First-principles data

Within DFT-r2SCAN, Ca2IrPtSn4 (Amm2) is found to have a nearest neighbours (Ir–Sn) of 2.74 Å, a nearest neighbours (Pt–Sn) of 2.78 Å, a nearest neighbours (Ca–Ir) of 3.04 Å and a nearest neighbours (Ca–Pt) of 3.04 Å.
Within DFT-r2SCAN, Mn2Pd9Cu (P4/mmm) is found to have a nearest neighbours (Pd–Cu) of 2.72 Å, a nearest neighbours (Pd–Pd) of 2.72 Å and a nearest neighbours (Mn–Pd) of 2.75 Å.
Ba4InBi4 (P42/nmc) was studied in r²SCAN+rVV10, where its nearest neighbours (In–Bi) equals 2.93 Å and its nearest neighbours (Ba–In) equals 3.48 Å.
TlHg3As2Cl3 (Pbcm) was studied in r²SCAN+rVV10, where its nearest neighbours (As–As) equals 2.39 Å, its nearest neighbours (Hg–As) equals 2.52 Å, its nearest neighbours (Hg–Cl) equals 2.80 Å and its nearest neighbours (Tl–Cl) equals 2.99 Å.
Nb4Pt5Sn5 (I-4) was studied in DFT-r2SCAN, where its nearest neighbours (Nb–Pt) equals 2.60 Å and its nearest neighbours (Pt–Sn) equals 2.67 Å.
Within DFT-r2SCAN, Li3UN3 (Pm-3m) is found to have a nearest neighbours (Li–N) of 2.18 Å and a nearest neighbours (U–N) of 2.18 Å.
Zn3In2F8 (C2/m) was studied in r²SCAN+rVV10, where its nearest neighbours (Zn–F) equals 2.01 Å and its nearest neighbours (In–F) equals 2.36 Å.
Within DFT-r2SCAN, TiRe (Pm-3m) is found to have a nearest neighbours (Ti–Re) of 2.69 Å.
MgPt (P4/mmm) was studied in DFT-r2SCAN, where its nearest neighbours (Mg–Pt) equals 2.73 Å.
Within DFT-r2SCAN, Sc3Pd2Zn7 (R-3m) is found to have a nearest neighbours (Zn–Zn) of 2.54 Å, a nearest neighbours (Pd–Zn) of 2.59 Å, a nearest neighbours (Sc–Pd) of 2.98 Å and a nearest neighbours (Sc–Zn) of 3.01 Å.
Within DFT-r2SCAN, Sr3Mg6Zn5 (Pmmn) is found to have a nearest neighbours (Zn–Zn) of 2.59 Å, a nearest neighbours (Mg–Zn) of 2.79 Å and a nearest neighbours (Sr–Zn) of 3.29 Å.
Within DFT-r2SCAN, CeCuAsH (P-3m1) is found to have a nearest neighbours (Cu–H) of 1.64 Å, a nearest neighbours (Ce–H) of 2.43 Å, a nearest neighbours (Cu–As) of 2.43 Å and a nearest neighbours (Ce–As) of 3.04 Å.